DFT results

Compound	Theory	Peak n-type ZT at 900 K with the lattice thermal conductivity scaled from 300 K
perovskite LaZrO₂N	derived from AMSET without the carriers' screening of phonons (r²SCAN's bands fitted to HSE06's, with spin-orbit coupling), and from the phonons' Boltzmann equation (r²SCAN)	0.232